Calculated properties

We ran HSE06+D3 on η-Ti₄Ni₂O and found that its ΔHf is -1.15 eV per atom.
We ran r²SCAN on BaTi₃Nb₄O₁₇ (Cmcm) and found that its splitting of the top two valence bands is 0.00 eV.
We ran r2SCAN+U+rVV10 on BiCuNi₂O₆ (R3) and found that its mass per unit volume is 7.58 g/cm3 and its energy relative to competing phases is 26 meV per atom.
We ran HSE06+D3(BJ) on BaS₂O₆ (R3) (remark: without LO-TO splitting) and found that its top zone-centre optical mode is 1266 cm⁻¹.
We ran HSE06 on RbFeF₆ (R-3m) (remark: without LO-TO splitting) and found that its top zone-centre optical mode is 686 cm⁻¹.
When NaTmGeO₄ (Pnma) is calculated with r²SCAN, the elastic stiffness constant C11 is 182 GPa, the elastic stiffness constant C12 is 65.6 GPa, the elastic stiffness constant C13 is 76.7 GPa, the elastic stiffness constant C22 is 164 GPa, the elastic stiffness constant C23 is 60.2 GPa and the elastic stiffness constant C33 is 181 GPa.
We ran r²SCAN on vaterite-type LuBO₃ (C2/c) and found that its self-trapping energy of the hole polaron is 0.48 eV, its ε_STH − ε_VBM is 1.92 eV and its depth of the small hole polaron state localised on oxygen is 1.92 eV.
When CoAsS (Pmn2₁) is calculated with HSE06, the theoretical direct band gap is 1.78 eV and the theoretical band-gap energy (incl. SOC) is 0.78 eV. As measured, CoAsS (cobaltite, Pca21) has a band gap of 0.5 eV.
We ran PBEsol on BeCd3HgTe5 (P1) and found that its ΔHf is -0.32 eV per atom.
We ran r²SCAN on Zr₆AuGa (Pm-3) and found that its shortest Zr–Zr bond length is 2.73 Å, its shortest Zr–Au distance is 3.07 Å and its shortest Zr–Ga distance is 3.07 Å.
We ran r2SCAN+D3(BJ) on Bi₂OS₂ (P4/nmm) (-3% biaxial strain parallel to (110)) and found that its lowest zone-centre optic mode frequency (negative when imaginary) is 25.64 cm⁻¹.
We ran r²SCAN on Li₂AcAlO₄ (I-42m) and found that its in-plane (ab) electron effective mass is 0.47 m_e and its c-axis electron effective mass is 0.45 m_e.
When MnSO₃ (R-3) is calculated with r2SCAN+U, the shortest S–O distance is 1.54 Å and the shortest Mn–O distance is 2.15 Å.
We ran r2SCAN+U on Ba₂YFe₃O₈ (P4/mmm) (absolute temperature 300 K) and found that its force from third-order IFCs as % of that from second-order IFCs at classical thermal displacements is 16, its 100 × τ_4ph⁻¹/τ_total⁻¹ for heat-carrying modes is 7 and its 100 × κC/(κP + κC) is 11.
We ran r²SCAN on TlSc₂F₇ (Cmmm) and found that its splitting of the top two valence bands is 1.37 eV.
When Y₃ScGa₂Se₆ (Cm) (+0.8% biaxial strain parallel to (100)) is calculated with PBEsol, the mean density of states in a window of roughly ±0.4 eV centred on EF is 0.479 states/eV per atom, the energy relative to the unstrained structure is 0.966 meV per atom and the mean biaxial stress (tension positive) is 0.781 GPa.